First-principles data

With r2SCAN+rVV10, we obtain for monoclinic Be4SnS4 (Cm) a net spin moment of 0.00 μ_B/atom.

Calculations on Cu3Sn3S8 (R-3m) with r²SCAN yield a net spin moment of 0.07 μ_B/atom.

Calculations on cubic PuCo2 (Fd-3m) with GGA-PBEsol (remark: doubtful) yield a net spin moment of 1.08 μ_B/atom.

Calculations on cubic AgZnCr4Se8 (F-43m) with r²SCAN yield a net spin moment of 0.80 μ_B/atom.

Calculations on cubic MnCo2Pb (Fm-3m) (uniaxial strain ∥ [001]: -0.75%) with GGA-PBEsol yield a net spin moment of 1.28 μ_B/atom.

With LDA, we obtain for FeIr4Mg3 (P4/mmm) a net spin moment of 0.36 μ_B/atom.

Calculations on Mn2Pt (P-3m1) (at 20 GPa) with r²SCAN yield a net spin moment of 2.72 μ_B/atom.

With r2SCAN+rVV10, we obtain for rhombohedral KTl2Np3S8 (R3m) a net spin moment of 0.57 μ_B/atom.

Calculations on monoclinic Sc2OCl2 (C2/m) with r2SCAN+rVV10 yield a net spin moment of 0.00 μ_B/atom.

With r²SCAN, we obtain for orthorhombic LaFe2Al10 (Cmcm) a net spin moment of 0.00 μ_B/atom.

With r²SCAN, we obtain for cubic Y4MgNi (F-43m) a net spin moment of 0.14 μ_B/atom.

Calculations on monoclinic Sr2Co(SeO3)2Cl2 (P21/c) with r2SCAN+U yield a net spin moment of 0.00 μ_B/atom.

Calculations on trigonal KTlTaBr6 (P-31c) with r2SCAN+rVV10 yield a net spin moment of 0.11 μ_B/atom.

Calculations on HgGaAlSe4 (I-4) with HSE06+D3 yield a net spin moment of 0.00 μ_B/atom.

With r²SCAN, we obtain for hexagonal CoNi6Pt (P-6m2) a net spin moment of 0.85 μ_B/atom.

With r²SCAN, we obtain for Co9Ge4B2 (I-42m) a net spin moment of 0.46 μ_B/atom.

With r2SCAN+U, we obtain for monoclinic NaHf2VF11 (C2/m) a net spin moment of 0.00 μ_B/atom.

With r2SCAN+rVV10, we obtain for monoclinic C14H12CuN4O4 (C2/c) a net spin moment of 0.03 μ_B/atom.

Calculations on rhombohedral PbCo2(AsO4)2 (R-3) with r2SCAN+U yield a net spin moment of 0.00 μ_B/atom.

Calculations on tetragonal Fe5Pt4Ni4 (I4/m) (at 2 gigapascals) with r²SCAN yield a net spin moment of 1.49 μ_B/atom.

With r²SCAN, we obtain for monoclinic LuTi3Nb2Mn12 (Cm) (remark: the magnetic order is undecided) a net spin moment of 0.07 μ_B/atom.

With r²SCAN, we obtain for tetragonal Y2VIr4Si3 (P-4m2) a net spin moment of 0.12 μ_B/atom.

Calculations on rock-salt SrS (Fm-3m) with r²SCAN yield a net spin moment of 0.00 μ_B/atom.

Calculations on tetragonal TiVCu4In2 (P4/mmm) with r²SCAN yield a net spin moment of 0.00 μ_B/atom.